Computed values

Nb₂Si (niobium silicide) (#62)
functional: DFT-r2SCAN
unit-cell volume (Z = 4): 198.0 Å³
volume per atom: 16.50 Å³

HfZr₃N (hafnium zirconium nitride) (#221)
functional: DFT-PBEsol
unit-cell volume: 91.14 Å³
number of atoms in the cell: 5
volume per atom: 18.23 Å³

Mg₃ZnS₃Te (#6)
functional: PBEsol+D3(BJ)
unit-cell volume: 190.0 Å³
number of atoms in the cell: 8

SrCuGe (P63/mmc)
functional: DFT-PBEsol
unit-cell volume (Z = 2): 136.6 Å³

GaSi2Se (P-3m1)
functional: r2SCAN+rVV10
unit-cell volume: 179.3 Å³
number of formula units Z: 2

CaMn2O4 (Pbcm)
functional: r2SCAN+U
unit-cell volume: 306.3 Å³
number of formula units Z: 4

La-Ag-Bi compound LaAgBi₂ (#129)
functional: DFT-r2SCAN
unit-cell volume: 229.3 Å³
number of formula units Z: 2
volume per atom: 28.66 Å³

La-Ir-In compound LaIrIn (#62)
functional: DFT-r2SCAN
unit-cell volume (12 atoms): 278.0 Å³

wurtzite zinc selenide (#186)
functional: DFT-r2SCAN
unit-cell volume (4 atoms): 90.97 Å³

CaY₂Ge₂ (calcium yttrium germanide) (#127)
functional: DFT-PBE
unit-cell volume: 249.2 Å³
number of formula units Z: 2

TaNbO₄F₂ (#62)
functional: r2SCAN+rVV10
unit-cell volume: 472.6 Å³
number of formula units Z: 4

Ni-Zn-Sn compound Ni₂ZnSn₄ (#12)
functional: DFT-HSE06
unit-cell volume (14 atoms): 271.9 Å³

ytterbium(II) bromide (#58)
functional: DFT-HSE06
remark: doubtful: two programs disagree under PBEsol
unit-cell volume (Z = 2): 195.6 Å³

Pb₇SSe₅Te (#160)
functional: PET-OMAD-S (machine-learned potential)
unit-cell volume (hexagonal axes): 1206 Å³
number of formula units Z: 3
volume per atom: 28.71 Å³

half-Heusler lanthanum platinum bismuthide
functional: PET-OMAD-S (machine-learned potential)
unit-cell volume: 325.9 Å³
number of atoms in the cell: 12

Li2CaSiO4 (I-42m)
functional: DFT-PBE
unit-cell volume: 169.6 Å³
number of formula units Z: 2

Ta₂CN (#36)
functional: PET-OMAD-S (machine-learned potential)
unit-cell volume (Z = 4): 175.1 Å³
volume per atom: 10.94 Å³

SnGe2SiS8 (P-4)
functional: DFT-r2SCAN
unit-cell volume (12 atoms): 297.1 Å³

Pr₃Si₂ (praseodymium silicide) (#127)
functional: DFT-r2SCAN
unit-cell volume (10 atoms): 272.3 Å³

Al₂B₄AsP₅ (#8)
functional: PET-OMat-S (machine-learned potential)
unit-cell volume: 358.0 Å³
number of formula units Z: 2
volume per atom: 14.92 Å³

Ca-Mg-Ga-Al compound CaMgGa₂Al (#119)
functional: DFT-PBEsol
unit-cell volume (Z = 2): 205.6 Å³

Ba-Zn-Sn compound BaZn₂Sn₃ (#191)
functional: DFT-r2SCAN
unit-cell volume (6 atoms): 160.1 Å³
volume per atom: 26.69 Å³

Pt2VGa (P4/mmm)
functional: DFT-r2SCAN
unit-cell volume (4 atoms): 58.44 Å³

Zr₂WGe₂ (zirconium tungsten germanide) (#127)
functional: DFT-r2SCAN
unit-cell volume: 177.7 Å³
number of atoms in the cell: 10

MnAlSnO₅ (manganese aluminum tin oxide) (#58)
functional: r2SCAN+U
unit-cell volume (32 atoms): 435.8 Å³

Hf₂NbCN₂ (#44)
functional: optB88-vdW
unit-cell volume (12 atoms): 139.9 Å³

Ti-Mo-Cu compound Ti₂MoCu (#123)
functional: DFT-r2SCAN
unit-cell volume (Z = 1): 60.53 Å³
volume per atom: 15.13 Å³

Y₂NiCuC (yttrium nickel copper carbide) (#123)
functional: MACE-MPA-0 (machine-learned potential)
unit-cell volume (Z = 1): 88.76 Å³

Si₂GeC (#115)
functional: PET-OMAD-S (machine-learned potential)
unit-cell volume: 59.90 Å³
number of formula units Z: 1

SrBiO3 (P21/c)
functional: DFT-r2SCAN
unit-cell volume (20 atoms): 309.6 Å³
volume per atom: 15.48 Å³

MgZrN2 (I41/amd)
functional: r2SCANh
unit-cell volume: 182.1 Å³
number of atoms in the cell: 16

BiNiF₆ (bismuth nickel fluoride) (#148)
functional: r2SCAN+U
unit-cell volume (hexagonal axes): 343.9 Å³
number of atoms in the cell: 24